Simulation summary

r²SCAN gives Hf₂FeCoPt₂Al₂ (space group P-4m2) a magnitude of the Co quadrupole coupling constant of 3.14 MHz, a Co NQR frequency ν_NQR (highest line) of 0.633 MHz, an EFG tensor eigenvalue Vzz for Al of 0.21 ×10²¹ V/m², an aluminum electric field gradient (EFG) asymmetry parameter of 0.83, a magnitude of the Al quadrupole coupling constant of 0.757 MHz and an Al NQR frequency ν_NQR (highest line) of 0.206 MHz.

r²SCAN predicts that CaNi₂GeSi (space group I4mm) has a magnitude of the Ni quadrupole coupling constant of 0.754 MHz, a Ni NQR frequency ν_NQR (highest line) of 0.399 MHz, an EFG tensor eigenvalue Vzz for Ge of 5.60 ×10²¹ V/m², a germanium electric field gradient (EFG) asymmetry parameter of 0.00, a magnitude of the Ge quadrupole coupling constant of 26.5 MHz and a Ge NQR frequency ν_NQR (highest line) of 4.42 MHz.

r²SCAN gives ordered Zr₀.₅Ti₀.₅Ga (space group P4/mmm) a magnitude of the Ti quadrupole coupling constant of 12.9 MHz, a Ti NQR frequency ν_NQR (highest line) of 2.74 MHz, an EFG tensor eigenvalue Vzz for Ga of -9.55 ×10²¹ V/m², a gallium electric field gradient (EFG) asymmetry parameter of 0.20, a magnitude of the Ga quadrupole coupling constant of 39.5 MHz and a Ga NQR frequency ν_NQR (highest line) of 19.9 MHz.

r2SCAN+U gives Rb2NaNpBr6 (space group P21/c) a magnitude of the Na quadrupole coupling constant of 0.358 MHz and a Na NQR frequency ν_NQR (highest line) of 0.206 MHz.

r²SCAN predicts that Sc₁₀Ga₃As₃ (space group P-62m) has a magnitude of the As quadrupole coupling constant of 49.8 MHz and an As NQR frequency ν_NQR (highest line) of 25.2 MHz.

r²SCAN predicts that Ba₅Re₃O₁₅(NO₃) (space group P6₃cm) has a magnitude of the N quadrupole coupling constant of 0.263 MHz and a N NQR frequency ν_NQR (highest line) of 0.197 MHz.

r2SCAN+U gives BaLaCoNbO₆ (space group P1) a magnitude of the La quadrupole coupling constant of 50.6 MHz, a La NQR frequency ν_NQR (highest line) of 10.8 MHz, an EFG tensor eigenvalue Vzz for Co of 9.90 ×10²¹ V/m², a cobalt electric field gradient (EFG) asymmetry parameter of 0.08, a magnitude of the Co quadrupole coupling constant of 101 MHz and a Co NQR frequency ν_NQR (highest line) of 21.5 MHz.

r²SCAN predicts that La₃CoIn₃Ge₂ (space group P-62m) has a magnitude of the Co quadrupole coupling constant of 64.8 MHz, a Co NQR frequency ν_NQR (highest line) of 13.9 MHz, an EFG tensor eigenvalue Vzz for In of -12.7 ×10²¹ V/m², an indium electric field gradient (EFG) asymmetry parameter of 0.03, a magnitude of the In quadrupole coupling constant of 236 MHz and an In NQR frequency ν_NQR (highest line) of 39.4 MHz.

r2SCAN+rVV10 gives Ni₂PtBi₆ (space group P-31m) a magnitude of the Bi quadrupole coupling constant of 307 MHz and a Bi NQR frequency ν_NQR (highest line) of 50.6 MHz.

r²SCAN predicts that Ti₂RuCu (space group P4/mmm) has a magnitude of the Ru quadrupole coupling constant of 32.5 MHz, a Ru NQR frequency ν_NQR (highest line) of 9.75 MHz, an EFG tensor eigenvalue Vzz for Cu of -0.61 ×10²¹ V/m², a copper electric field gradient (EFG) asymmetry parameter of 0.00, a magnitude of the Cu quadrupole coupling constant of 3.26 MHz and a Cu NQR frequency ν_NQR (highest line) of 1.63 MHz.

r2SCAN+rVV10 gives KMnSb (space group P4/nmm) a magnitude of the Mn quadrupole coupling constant of 11.2 MHz, a Mn NQR frequency ν_NQR (highest line) of 3.35 MHz, an EFG tensor eigenvalue Vzz for Sb of -0.37 ×10²¹ V/m², an antimony electric field gradient (EFG) asymmetry parameter of 0.00, a magnitude of the Sb quadrupole coupling constant of 4.87 MHz and a Sb NQR frequency ν_NQR (highest line) of 1.46 MHz.

r²SCAN predicts that Mn₂CoAl (space group P4mm) has a magnitude of the Al quadrupole coupling constant of 1.04 MHz and an Al NQR frequency ν_NQR (highest line) of 0.312 MHz.

r²SCAN gives MoRu₃Ga₂ (space group P4/mmm) a magnitude of the Ga quadrupole coupling constant of 3.59 MHz and a Ga NQR frequency ν_NQR (highest line) of 1.80 MHz.

r²SCAN gives MgNiGe (space group I4/mmm) a magnitude of the Ni quadrupole coupling constant of 6.46 MHz, a Ni NQR frequency ν_NQR (highest line) of 3.36 MHz, an EFG tensor eigenvalue Vzz for Ge of 0.73 ×10²¹ V/m², a germanium electric field gradient (EFG) asymmetry parameter of 0.00, a magnitude of the Ge quadrupole coupling constant of 3.44 MHz and a Ge NQR frequency ν_NQR (highest line) of 0.574 MHz.

r2SCAN+U predicts that RbBa₂PuO₆ (space group P2₁/c) has a magnitude of the Ba quadrupole coupling constant of 58.0 MHz and a Ba NQR frequency ν_NQR (highest line) of 32.5 MHz.

r2SCAN+rVV10 predicts that (HPOCl₃)(AsF₆) (space group Pnma) has a magnitude of the As quadrupole coupling constant of 23.6 MHz, an As NQR frequency ν_NQR (highest line) of 11.8 MHz, an EFG tensor eigenvalue Vzz for P of -2.94 ×10²¹ V/m², a phosphorus electric field gradient (EFG) asymmetry parameter of 0.32, an EFG tensor eigenvalue Vzz for O of 12.4 ×10²¹ V/m² and an oxygen electric field gradient (EFG) asymmetry parameter of 0.64.

r²SCAN gives MgPdAl₂ (space group Cmcm) a magnitude of the Pd quadrupole coupling constant of 69.7 MHz, a Pd NQR frequency ν_NQR (highest line) of 20.9 MHz, an EFG tensor eigenvalue Vzz for Al of 1.17 ×10²¹ V/m², an aluminum electric field gradient (EFG) asymmetry parameter of 0.46, a magnitude of the Al quadrupole coupling constant of 4.13 MHz and an Al NQR frequency ν_NQR (highest line) of 1.19 MHz.

r2SCAN+U predicts that TlAg₂CoF₈ (space group P2/m) has a magnitude of the Co quadrupole coupling constant of 120 MHz and a Co NQR frequency ν_NQR (highest line) of 25.8 MHz.

r²SCAN predicts that Ca2InSbO6 (space group P21/c) has a magnitude of the In quadrupole coupling constant of 39.2 MHz, an In NQR frequency ν_NQR (highest line) of 6.18 MHz, an EFG tensor eigenvalue Vzz for Sb of -1.41 ×10²¹ V/m², an antimony electric field gradient (EFG) asymmetry parameter of 0.88, a magnitude of the Sb quadrupole coupling constant of 18.5 MHz and a Sb NQR frequency ν_NQR (highest line) of 5.00 MHz.

r²SCAN gives CoNiPd (space group C2/m) a magnitude of the Ni quadrupole coupling constant of 6.41 MHz, a Ni NQR frequency ν_NQR (highest line) of 3.42 MHz, an EFG tensor eigenvalue Vzz for Pd of -1.93 ×10²¹ V/m², a palladium electric field gradient (EFG) asymmetry parameter of 0.96, a magnitude of the Pd quadrupole coupling constant of 30.9 MHz and a Pd NQR frequency ν_NQR (highest line) of 8.22 MHz.

r²SCAN predicts that CaPd₂Zn₉ (space group P6/mmm) has a magnitude of the Pd quadrupole coupling constant of 33.8 MHz and a Pd NQR frequency ν_NQR (highest line) of 10.1 MHz.

r2SCAN+rVV10 predicts that BaSrOTe (space group P4/nmm) has a magnitude of the Sr quadrupole coupling constant of 75.7 MHz, a Sr NQR frequency ν_NQR (highest line) of 12.6 MHz, an EFG tensor eigenvalue Vzz for O of -2.01 ×10²¹ V/m², an oxygen electric field gradient (EFG) asymmetry parameter of 0.00, a magnitude of the O quadrupole coupling constant of 1.25 MHz and an O NQR frequency ν_NQR (highest line) of 0.374 MHz.

r2SCAN+rVV10 gives Nb₂VSe₆ (space group P-1) a magnitude of the V quadrupole coupling constant of 3.15 MHz and a V NQR frequency ν_NQR (highest line) of 0.635 MHz.

r²SCAN gives V₂CoRh (space group P4/mmm) a magnitude of the Co quadrupole coupling constant of 21.7 MHz, a Co NQR frequency ν_NQR (highest line) of 4.65 MHz, an EFG tensor eigenvalue Vzz for Rh of 5.94 ×10²¹ V/m² and a rhodium electric field gradient (EFG) asymmetry parameter of 0.00.

r²SCAN predicts that CaMgAmNbO₆ (space group Pc) has a magnitude of the Mg quadrupole coupling constant of 1.74 MHz, a Mg NQR frequency ν_NQR (highest line) of 0.517 MHz, an EFG tensor eigenvalue Vzz for Nb of 1.50 ×10²¹ V/m², a niobium electric field gradient (EFG) asymmetry parameter of 0.74, a magnitude of the Nb quadrupole coupling constant of 11.6 MHz and a Nb NQR frequency ν_NQR (highest line) of 1.85 MHz.

r2SCAN+rVV10 gives C8H8BrN3O2S (space group P-1) a magnitude of the Br quadrupole coupling constant of 561 MHz and a Br NQR frequency ν_NQR (highest line) of 281 MHz.

r²SCAN gives K₂BaBe₂H₈ (space group R-3m) a magnitude of the Ba quadrupole coupling constant of 32.3 MHz, a Ba NQR frequency ν_NQR (highest line) of 16.2 MHz, an EFG tensor eigenvalue Vzz for Be of 0.072 ×10²¹ V/m², a beryllium electric field gradient (EFG) asymmetry parameter of 0.00, a magnitude of the Be quadrupole coupling constant of 0.092 MHz and a Be NQR frequency ν_NQR (highest line) of 0.046 MHz.

r²SCAN gives Ca₂Au₃ZnGa₄ (space group P-4m2) a magnitude of the Zn quadrupole coupling constant of 4.16 MHz and a Zn NQR frequency ν_NQR (highest line) of 1.25 MHz.

r²SCAN predicts that La8CoRu2 (space group C2/m) has a magnitude of the Ru quadrupole coupling constant of 145 MHz and a Ru NQR frequency ν_NQR (highest line) of 43.4 MHz.

r²SCAN predicts that BaLa2Ag3 (space group P4/mmm) has a magnitude of the La quadrupole coupling constant of 18.8 MHz and a La NQR frequency ν_NQR (highest line) of 4.04 MHz.

r2SCAN+rVV10 gives ordered Ba₃SbI₁.₅Cl₀.₅ (space group C2/m) a magnitude of the Cl quadrupole coupling constant of 3.66 MHz and a Cl NQR frequency ν_NQR (highest line) of 1.83 MHz.

r²SCAN gives Zr₂NbAu (space group P4/mmm) a magnitude of the Nb quadrupole coupling constant of 75.7 MHz and a Nb NQR frequency ν_NQR (highest line) of 12.6 MHz.